Calculated properties

At the r2SCAN level, monoclinic Cu2Au8Al (space group C2/m) shows a permittivity at 633 nm (ε1) of -12 and a permittivity at 633 nm (ε2) of 6.7.
According to r2SCAN, monoclinic Sr2Pt2In3 (space group C2/m) has a permittivity at 633 nm (ε1) of -4.7 and a permittivity at 633 nm (ε2) of 17.
According to r2SCAN, La3Sn7 (space group Cmmm) has a permittivity at 633 nm (ε1) of -4.7 and a permittivity at 633 nm (ε2) of 21.
At the r2SCAN level, orthorhombic Ti3AlN (space group Cmcm) shows a permittivity at 633 nm (ε1) of 2.4 and a permittivity at 633 nm (ε2) of 20.
According to r2SCAN, hexagonal Y3PdAg2In3 (space group P-62m) has a permittivity at 633 nm (ε1) of 0.52 and a permittivity at 633 nm (ε2) of 15.
According to r2SCAN, orthorhombic ZrPtZn2 (space group Cmcm) has a permittivity at 633 nm (ε1) of -1.5 and a permittivity at 633 nm (ε2) of 19.
According to r2SCAN, SrMg2Cu2 (space group I4/mmm) has a permittivity at 633 nm (ε1) of -16 and a permittivity at 633 nm (ε2) of 8.8.
According to r2SCAN, La2ScCu2 (space group P4/mbm) has a permittivity at 633 nm (ε1) of -7.0 and a permittivity at 633 nm (ε2) of 10.
At the r2SCAN level, LaPt3Cu2 (space group P6/mmm) shows a permittivity at 633 nm (ε1) of -4.4 and a permittivity at 633 nm (ε2) of 25.
At the r2SCAN+rVV10 level, monoclinic SrRhSb (space group P2_1/c) shows a permittivity at 633 nm (ε1) of 0.65 and a permittivity at 633 nm (ε2) of 16.
According to r2SCAN+rVV10, monoclinic Sn3SeS3 (space group P2_1/m) has a permittivity at 633 nm (ε1) of 14 and a permittivity at 633 nm (ε2) of 4.4.
At the r2SCAN level, Pd3Pt4Cu (space group C2/m) shows a permittivity at 633 nm (ε1) of -21 and a permittivity at 633 nm (ε2) of 21.
According to r2SCAN, YMgRhAu (space group F-43m) has a permittivity at 633 nm (ε1) of -6.1 and a permittivity at 633 nm (ε2) of 8.1.
According to r2SCAN+rVV10, PuSn2Sb (space group P4/mmm) has a permittivity at 633 nm (ε1) of -16 and a permittivity at 633 nm (ε2) of 26.
At the r2SCAN level, tetragonal CaScRh2 (space group P4/mmm) shows a permittivity at 633 nm (ε1) of -6.1 and a permittivity at 633 nm (ε2) of 11.
At the r2SCAN level, monoclinic ScMg5 (space group C2/m) shows a permittivity at 633 nm (ε1) of -17 and a permittivity at 633 nm (ε2) of 22.
At the r2SCAN level, trigonal HfTiN (space group P3m1) shows a permittivity at 633 nm (ε1) of 3.5 and a permittivity at 633 nm (ε2) of 17.
According to r2SCAN+rVV10, orthorhombic NbW3Te6Se2 (space group Pmm2) has a permittivity at 633 nm (ε1) of 19 and a permittivity at 633 nm (ε2) of 9.5.
According to r2SCAN, Ca2AlSi (space group P21/m) has a permittivity at 633 nm (ε1) of 5.0 and a permittivity at 633 nm (ε2) of 16.
At the r2SCAN level, ScCoRuGe (space group F-43m) shows a permittivity at 633 nm (ε1) of 4.0 and a permittivity at 633 nm (ε2) of 21.
At the r2SCAN level, hexagonal Y3Mg3ZnAl2 (space group P-62m) shows a permittivity at 633 nm (ε1) of -7.8 and a permittivity at 633 nm (ε2) of 28.
At the r2SCAN level, rhombohedral LaCo2Ga (space group R-3m) shows a permittivity at 633 nm (ε1) of -4.7 and a permittivity at 633 nm (ε2) of 19.
According to r2SCAN, trigonal Co2Pd (space group P-3m1) has a permittivity at 633 nm (ε1) of -18 and a permittivity at 633 nm (ε2) of 22.
At the r2SCAN level, orthorhombic YbGa2Ge3 (space group Cmc2_1) shows a permittivity at 633 nm (ε1) of 20 and a permittivity at 633 nm (ε2) of 15.
At the r2SCAN level, cubic NbCoRuAl (space group F-43m) shows a permittivity at 633 nm (ε1) of 17 and a permittivity at 633 nm (ε2) of 16.
According to r2SCAN, orthorhombic Yb2PdGe6 (space group Amm2) has a permittivity at 633 nm (ε1) of -5.8 and a permittivity at 633 nm (ε2) of 18.
At the r2SCAN level, La4YMg2 (space group R-3m) shows a permittivity at 633 nm (ε1) of -12 and a permittivity at 633 nm (ε2) of 21.
At the r2SCAN+rVV10 level, tetragonal CaGaBi2 (space group P4/mmm) shows a permittivity at 633 nm (ε1) of -21 and a permittivity at 633 nm (ε2) of 19.
According to r2SCAN, Na2Sc2Bi2O (space group I4/mmm) has a permittivity at 633 nm (ε1) of 7.1 and a permittivity at 633 nm (ε2) of 6.2.
At the r2SCAN level, tetragonal LaNi4Ga8 (space group I4/mmm) shows a permittivity at 633 nm (ε1) of 1.1 and a permittivity at 633 nm (ε2) of 21.
According to r2SCAN, MgPd9Te2 (space group P4/mmm) has a permittivity at 633 nm (ε1) of -7.4 and a permittivity at 633 nm (ε2) of 32.
According to r2SCAN, hexagonal Mg14CuGa (space group P-6m2) has a permittivity at 633 nm (ε1) of -35 and a permittivity at 633 nm (ε2) of 14.